First-principles data

Task: estimate the r²SCAN result for Pb2Al2Si2O9 [Pbcn].
Answer: DOS effective mass m$_d$* of the conduction band 0.72 m₀, N$_C$ (300 K) 1.5e+19 cm⁻³, energy separation to the next conduction band 0.20 eV, hole effective mass 3.4 m₀, m$_{dh}$* 4.4 m₀ and valence band effective density of states N$_v$ at room temperature 2.3e+20 cm⁻³

Q: What does r2SCAN+U+rVV10 give for monoclinic RbCdMnBr$_5$ [C2/c, monoclinic]?
A: The DOS effective mass m$_d$* of the conduction band is 0.49 m₀, the N$_C$ (300 K) is 8.7e+18 cm⁻³, the energy distance to the next-lowest conduction band with the same spin orientation is 0.47 eV, the hole effective mass is 5.1 m₀, the m$_{dh}$* is 4.9 m₀ and the valence band effective density of states N$_v$ at room temperature is 2.7e+20 cm⁻³.

Task: estimate the r²SCAN result for rhombohedral LiIn$_2$S$_3$Br [R$\bar{3}$m, rhombohedral].
Answer: DOS effective mass m$_d$* of the conduction band 0.44 m₀, N$_C$ (300 K) 7.3e+18 cm⁻³, energy separation to the next conduction band 0.19 eV, hole effective mass 2.1 m₀, m$_{dh}$* 3.0 m₀ and valence band effective density of states N$_v$ at room temperature 1.3e+20 cm⁻³

Task: estimate the r2SCAN+rVV10 result for tetragonal Cs$_2$RbTaPo$_4$ [I$\bar{4}$2m, tetragonal].
Answer: DOS effective mass m$_d$* of the conduction band 0.91 m₀, N$_C$ (300 K) 2.2e+19 cm⁻³, energy separation to the next conduction band 0.04 eV, hole effective mass 0.93 m₀, m$_{dh}$* 1.5 m₀ and valence band effective density of states N$_v$ at room temperature 4.5e+19 cm⁻³

Task: estimate the r²SCAN result for hexagonal Na$_2$ReO$_3$ [P6$_3$/mcm, hexagonal].
Answer: DOS effective mass m$_d$* of the conduction band 8.7 m₀, N$_C$ (300 K) 6.4e+20 cm⁻³, energy separation to the next conduction band 0.28 eV, hole effective mass 3.5 m₀, m$_{dh}$* 7.0 m₀ and valence band effective density of states N$_v$ at room temperature 4.7e+20 cm⁻³

Q: What does r2SCAN+rVV10 give for orthorhombic ZrSn$_2$Se$_4$ [Pbam, orthorhombic]?
A: The DOS effective mass m$_d$* of the conduction band is 2.3 m₀, the N$_C$ (300 K) is 8.8e+19 cm⁻³, the energy separation to the next conduction band is 0.00 eV, the hole effective mass is 0.54 m₀, the m$_{dh}$* is 0.93 m₀ and the valence band effective density of states N$_v$ at room temperature is 2.2e+19 cm⁻³.

Q: What does r2SCAN+rVV10 give for orthorhombic LiBaScTe$_3$ [Cmcm, orthorhombic]?
A: The DOS effective mass m$_d$* of the conduction band is 0.58 m₀, the N$_C$ (300 K) is 1.1e+19 cm⁻³, the energy separation to the next conduction band is 0.28 eV, the hole effective mass is 0.42 m₀, the m$_{dh}$* is 0.53 m₀ and the valence band effective density of states N$_v$ at room temperature is 9.6e+18 cm⁻³.

Q: What does r2SCAN+rVV10 give for triclinic Sc(NH$_3$)$_2$Cl$_3$ [P$\bar{1}$, triclinic]?
A: The DOS effective mass m$_d$* of the conduction band is 5.8 m₀, the N$_C$ (300 K) is 3.5e+20 cm⁻³, the energy separation to the next conduction band is 0.00 eV, the hole effective mass is 10 m₀, the m$_{dh}$* is 13 m₀ and the valence band effective density of states N$_v$ at room temperature is 1.2e+21 cm⁻³.

Q: What does r²SCAN give for Bi2AuPuO8 [P-1]?
A: The DOS effective mass m$_d$* of the conduction band is 1.3 m₀, the N$_C$ (300 K) is 3.9e+19 cm⁻³, the energy distance to the next-lowest conduction band with the same spin orientation is 0.22 eV, the ΔE from CBM to opposite-spin CBM is 0.15 eV, the hole effective mass is 1.7 m₀ and the m$_{dh}$* is 2.0 m₀.

Task: estimate the r2SCAN+rVV10 result for CeH2Cl [P-3m1, #164].
Answer: DOS effective mass m$_d$* of the conduction band 8.9 m₀, N$_C$ (300 K) 6.6e+20 cm⁻³, energy distance to the next-lowest conduction band with the same spin orientation 0.11 eV, ΔE from CBM to opposite-spin CBM 0.52 eV, hole effective mass 16 m₀ and m$_{dh}$* 11 m₀

Q: What does r²SCAN give for triclinic Ca$_8$Zn$_4$Ge$_5$Si$_3$O$_{28}$ [P1, triclinic]?
A: The DOS effective mass m$_d$* of the conduction band is 0.43 m₀, the N$_C$ (300 K) is 7.1e+18 cm⁻³, the energy separation to the next conduction band is 1.65 eV, the hole effective mass is 7.4 m₀, the m$_{dh}$* is 6.3 m₀ and the valence band effective density of states N$_v$ at room temperature is 3.9e+20 cm⁻³.

Q: What does r²SCAN give for MgSeO3 [Pnma]?
A: The DOS effective mass m$_d$* of the conduction band is 2.3 m₀, the N$_C$ (300 K) is 9e+19 cm⁻³, the energy separation to the next conduction band is 0.00 eV, the hole effective mass is 1.7 m₀, the m$_{dh}$* is 2.0 m₀ and the valence band effective density of states N$_v$ at room temperature is 7.3e+19 cm⁻³.